Calculated properties

r2SCAN+U predicts that F8NiSb2 (C2/c, no. 15) has a calculated direct band gap deformation potential ∂Eg,dir/∂ln V of -1.23 eV, a logarithmic volume derivative of the magnetic moment of -0.02 and an inverse volume compressibility of 14.3 GPa.
r²SCAN gives O6Sc2W (P321, no. 150) a calculated direct band gap deformation potential ∂Eg,dir/∂ln V of -1.62 eV and an inverse volume compressibility of 171 GPa.